Formula	Symmetry	Theory	Result
Ga<sub>2</sub>Te<sub>2</sub>S	Imm2, No. 44	r²SCAN+rVV10	elastic tensor component C<sub>44</sub> 21.8 GPa; elastic tensor component C<sub>55</sub> 23.1 GPa; elastic tensor component C<sub>66</sub> 10.8 GPa
FeW<sub>3</sub>(PO<sub>4</sub>)<sub>6</sub>	P1, No. 1	r²SCAN+U	elastic tensor component C<sub>45</sub> 0.8 GPa; elastic tensor component C<sub>46</sub> -1.2 GPa; elastic tensor component C<sub>56</sub> -5.0 GPa
MoIr<sub>2</sub>Al<sub>8</sub>	Immm, No. 71	r²SCAN	elastic tensor component C<sub>11</sub> 325 GPa; elastic tensor component C<sub>12</sub> 80.9 GPa; elastic tensor component C<sub>13</sub> 113 GPa; elastic tensor component C<sub>22</sub> 261 GPa; elastic tensor component C<sub>23</sub> 97.4 GPa; elastic tensor component C<sub>33</sub> 281 GPa
NiS<sub>2</sub>	Pnnm, No. 58	r²SCAN	elastic tensor component C<sub>44</sub> 55.0 GPa; elastic tensor component C<sub>55</sub> 52.0 GPa; elastic tensor component C<sub>66</sub> 82.1 GPa